DFT results

barium bromide (001)/molybdenum diselenide (0001) heterojunction
functional: r²SCAN+rVV10 with HSE06 band edges
valence band offset of BaBr2 with respect to MoSe2: -1.09 eV
conduction band offset of BaBr2 with respect to MoSe2: 2.70 eV

Ba3Sc(CO3)F7 (No. 63), S atom occupying a F lattice site, site 16h at 0.12 0.24 0.5
functional: r²SCAN with HSE06 band edges
remark: further charges may be stable
number of unpaired electrons in the +3 charge state: 0.00
number of unpaired electrons in the +2 charge state: 1
number of unpaired electrons in the +1 charge state: 0.00
number of unpaired electrons in the 0 charge state: 1
number of unpaired electrons in the -1 charge state: 0.00

Hf2TiNi2Pd2As4 (No. 6)
functional: r2SCAN meta-GGA
atomic volume: 16.5 A^3/atom

Ti2NbMo5 (No. 139)
functional: r2SCAN meta-GGA
atomic volume: 15.9 A^3/atom

MnCr3(PO4)6 (No. 1)
functional: HSE06 hybrid DFT
calculated Eg (direct): 1.12 eV

TbBiCl6 (No. 5)
functional: r²SCAN+rVV10 shifted to the HSE06 gap
n(0): 1.91
ε∞: 3.64
refractive index at 589 nm: 1.96
long-wavelength birefringence: 0.062
Δn(589 nm): 0.070
νd: 23

SrCu2Ga2Al (No. 63)
functional: r2SCAN meta-GGA
Bader volume averaged over Sr sites: 19.6 Å^3
Bader volume averaged over Cu sites: 16.7 Å^3
Bader volume averaged over Ga sites: 21.2 Å^3
Bader volume averaged over Al sites: 12.2 Å^3

CaGaAlSiN4(10-11) (No. 144)
functional: r2SCAN meta-GGA
remark: may be polar
γ_surf: 2.23 J m-2

Ni2SbTe (P-6m2)
functional: r2SCAN meta-GGA
ρ_calc: 8.59 g cm⁻³
energy relative to the most stable decomposition products: 42 meV atom⁻¹
cohesion energy: 3.71 eV atom⁻¹
total density of states (TDOS) at EF: 0.59 per eV per atom

URu6P4 (No. 187)
functional: r2SCAN meta-GGA
electronic density of states at the Fermi level N(EF): 0.63 per eV per atom

NaNbTeO6 (No. 146), missing O atom
functional: the study of a defect in HSE06 (with r²SCAN's lattice and size correction)
depth of the defect donor level from the conduction band edge (HSE06 hybrid functional): 1.80 eV
energy distance from the anion vacancy's deepest charge transition level to the closer band edge with the HSE06 hybrid functional: 1.80 eV

KNaV4O9·2H2O (C2/c)
functional: r²SCAN+U
Curie-Weiss temperature θCW: 16 K

CaB3O3(OH)5·4H2O (No. 14)
functional: PBE0
calculated band gap: 7.59 eV

Co3ZnB2(201) (No. 12)
functional: r2SCAN meta-GGA
E_vac − EF: 4.75 eV

Y4Sc (No. 87)
functional: r2SCAN meta-GGA
calculated band gap: 0.00 eV

PtAl4Si (No. 166)
functional: r2SCAN meta-GGA
shear modulus: 41.8 GPa
Young's modulus (Y): 111 GPa
Poisson coefficient: 0.33
ρ_calc: 5.24 g cm⁻³
bulk modulus: 107 GPa
A^U: 1.4

Gd2PuO6 (P-3m1)
functional: r2SCAN meta-GGA
calculated Eg (direct): 0.53 eV
calculated Eg^SOC: 0.36 eV

BaSe2 (No. 15)
functional: HSE06 with spin–orbit coupling
intrinsic electrical conductivity divided by the relaxation time at 900 K: 0.0020 ×10¹⁸ per Ω m s

Ca3CuZn (No. 12)
functional: r2SCAN meta-GGA
interband contribution to ε2 at 0.5 eV: 70
interband contribution to ε2 at 0.75 eV: 46
interband contribution to ε2 at 1 eV: 31
interband contribution to ε2 at 1.25 eV: 20
interband contribution to ε2 at 1.5 eV: 12
interband contribution to ε2 at 2 eV: 5.4

RbLaIn2Cl6 (No. 146), -0.8% biaxial strain in the (10-10) plane
functional: GGA-PBEsol
frequency of the lowest Γ-point optical mode (negative values denote imaginary frequencies): 42.27 1/cm
mean clamped-ion dielectric constant: 3.337
mean long-wavelength refractive index: 1.827

Na2Te5 (No. 12)
functional: SevenNet-l3i5 (machine-learned potential)
heat of formation: -0.42 eV atom⁻¹

Cu2CdSnS2Te2 (No. 42), at 2 GPa
functional: DFT-LDA
remark: without LO-TO splitting
highest-frequency Γ mode without LO–TO splitting: 302 1/cm

La2YRh4Sb3 (No. 115)
functional: r2SCAN meta-GGA
heat of formation: -0.99 eV atom⁻¹

PbUHfS6 (No. 163)
functional: r²SCAN+rVV10
Bader volume averaged over Pb sites: 24.4 Å^3
Bader volume averaged over U sites: 17.3 Å^3
Bader volume averaged over Hf sites: 12.3 Å^3
Bader volume averaged over S sites: 29.1 Å^3

TaW7 (No. 229), at 600 K
functional: r2SCAN meta-GGA
median free path ℓ of the phonons that carry heat: 70 nm
median speed of heat-carrying phonons: 2.4 km s⁻¹
κ-weighted median phonon relaxation time: 29 ps

6H-Ba3NiRu2O9
functional: r²SCAN+U
heat of formation: -2.17 eV atom⁻¹

YAlSbAsO8 (No. 119), on the lattice of YScSbAsO8
functional: GGA-PBEsol
frequency of the lowest Γ-point optical mode (negative values denote imaginary frequencies): -220.8 1/cm
mean clamped-ion dielectric constant: 4.249
mean long-wavelength refractive index: 2.061
signed birefringence (nε − nω): 0.223

MgGa2Al2 (No. 139), neutral missing Mg atom, 45-atom cell
functional: HSE06 hybrid DFT
DOS near EF (about ±0.4 eV): 0.250 states/eV per atom

Y2FeRh4B4 (No. 69)
functional: r2SCAN meta-GGA
elastic stiffness C11: 405 GPa
elastic stiffness C12: 100 GPa
elastic stiffness C13: 105 GPa
elastic stiffness C22: 290 GPa
elastic stiffness C23: 149 GPa
elastic stiffness C33: 390 GPa

Li5Ni3Ti2O10 (No. 2)
functional: r²SCAN+U
electron DOS mass mde: 3.0 m_e
Nc at 300 K: 1.3e+20 per cm³
splitting between the lowest CB and the next like-spin CB: 2.35 eV
separation between the spin-up and spin-down conduction band minima: 1.87 eV
mh*: 3.2 m_e
valence-band density-of-states effective mass: 5.3 m_e

PdPb (No. 63)
functional: GGA-PBEsol
Debye temperature derived from elastic moduli: 176.0 K

ordered Rb2S0.5Se0.5 (No. 123)
functional: MS2
atomic volume: 41.2 A^3/atom